[r2SCAN] Sc5SbS4 (space group Immm): formation energy = -1.84 eV per atom
[r2SCAN] Ga5O7(OH) (space group P63mc): NLO coefficient d_powder = 0.26 pm/V, d_max for E(2ω) ∥ E(ω) = 0.61 pm/V, Miller's ratio = 0.012 pm/V
[PBEsol] MnRu2Ga (space group R-3m), +1.5% biaxial strain in the (10-10) plane: theoretical energy gap = 0.00 eV
[r2SCAN] Rb2CdCr2O8·2H2O (space group P-1): shear modulus = 12.6 GPa, Young's modulus E = 33.6 GPa, Poisson's coefficient ν = 0.33, density = 3.48 g/cm3, bulk modulus under hydrostatic loading = 30.7 GPa, A_U = 1.7
[r2SCAN] Tl2MgMnO6 (space group R3): cell volume per atom = 11.3 Å^3/atom
[r2SCAN] Cr3NbS8 (space group R-3m): elastic constant C11 = 83.9 GPa, elastic constant C12 = 40.7 GPa, elastic constant C13 = 28.2 GPa, elastic constant C33 = 98.1 GPa, elastic constant C44 = 24.9 GPa, elastic constant C14 = 2.3 GPa
[r2SCAN] Sc4ZrN5(011) surface (space group Immm), terminated by a half layer of Sc, with N and Zr beneath: vacuum work function = 2.15 eV
[r2SCAN+rVV10] non-crystalline ZrO2-GeO2-TeO2 (molar ratio 77:5:18) (remark: a learned potential made the glass): minimum thermal conductivity κ_min at room temperature from the Cahill model = 0.93 W m-1 K-1, high-temperature minimum thermal conductivity (Cahill model) = 1.0 W m-1 K-1, longitudinal sound velocity = 5.04 km/s, transverse speed of sound = 2.71 km/s